| Crystal | Symmetry | Case | Functional | Remark | Result |
|---|---|---|---|---|---|
| NiAl₂O₄ | Fd3̄m | - | r²SCAN | - | spin polarization near the Fermi level -100 %; maximum spin magnetic moment on a single atom 1.625 μB |
| PaAsSe | P4/nmm | - | r²SCAN | doubtful | spin polarization near the Fermi level 74.41 %; modulus of rigidity (Hill average) 35.50 GPa; isotropic Young's modulus in the Voigt–Reuss–Hill (VRH) scheme 92.11 GPa; stiffness matrix element C11 115.9 GPa; stiffness matrix element C12 95.06 GPa; stiffness matrix element C13 40.26 GPa |
| InCrO₂ | R3̄m | +1.5% (112̄0) biaxial strain | r²SCAN | doubtful | spin polarization near the Fermi level 26.00 % |
| NbMnIn | P63/mmc | - | LDA | doubtful | spin polarization near the Fermi level -31.14 % |